| crystal | space group | functional | number of electrons outside the atoms per formula unit |
|---|---|---|---|
| La8CN3 | C2/m | r2SCAN+rVV10 | 0.17 |
| La6In2O | Fm-3m | r2SCAN | 0.27 |
| Sr$_{5}$Sb$_{3}$ | #193 | r2SCAN+rVV10 | 0.33 |
| InPd$_{2}$Y$_{5}$ | #140 | r2SCAN | 0.10 |
| Al$_{2}$GaSc$_{5}$ | #140 | r2SCAN | 0.22 |
| InY$_{4}$Si | #11 | r2SCAN | 0.24 |
| Ca2LaY | P4mm | r2SCAN | 0.14 |